r²SCAN+rVV10 run on BaSi3P2Se4 in C2 finished: cell volume V (Z = 2) = 493.2 Å³
r2SCAN meta-GGA run on In3N5Ti2 in P3, No. 143 finished: cell volume V (Z = 8) = 1092 Å³
r²SCAN+rVV10 run on CuF2 in P4122 finished: cell volume V = 143.2 Å³, number of atoms in the cell = 12
DFT (PBEsol) run on OSeZn2 in P-4m2, No. 115 finished: cell volume V = 65.82 Å³, number of atoms in the cell = 4, volume per atom = 16.45 Å³
MACE-MPA-0 (machine-learned potential) run on Li2Na3O5Sb in Cm, No. 8 finished: cell volume V (22 atoms) = 276.3 Å³, volume per atom = 12.56 Å³
r²SCAN+U run on CdFe2MgO24P6Ti2 in R3, No. 146 finished: cell volume V (hexagonal axes) = 1336 Å³, number of atoms in the cell = 108
MACE-MPA-0 (machine-learned potential) run on AgAu2InSn in P-6m2, No. 187 finished: cell volume V (Z = 2) = 233.5 Å³, volume per atom = 23.35 Å³
r2SCAN meta-GGA run on B2Os3Zr in P6/mmm, No. 191 finished: cell volume V (Z = 1) = 77.16 Å³
r2SCAN meta-GGA run on Ru2CrGa in Fm-3m finished: cell volume V = 211.7 Å³, number of formula units Z = 4
r2SCAN meta-GGA run on Lu2Pd3Pt3 in Pmmm, No. 47 finished: cell volume V (Z = 1) = 133.6 Å³, volume per atom = 16.70 Å³
HSE03 run on Al2Nb5V in I4/mmm, No. 139 finished: cell volume V (Z = 2) = 268.0 Å³
SevenNet-l3i5 (machine-learned potential) run on LuPt in Cmcm, No. 63 finished: cell volume V = 168.6 Å³, number of atoms in the cell = 8